Computed values

CuPt15Se16 [Fmmm]
functional: r2SCAN
unit cell volume: 2769 Å³
number of formula units Z: 4

LiNi2O4 [Imma]
functional: r2SCAN+U
unit cell volume: 258.4 Å³
number of atoms in the cell: 28
volume per atom: 9.230 Å³

K2Cu2STe [No. 38]
functional: r2SCAN
unit cell volume: 375.2 Å³
number of formula units Z: 2
volume per atom: 31.26 Å³

Mg2Hf4CN [No. 164]
functional: PBEsol
unit cell volume (8 atoms): 139.5 Å³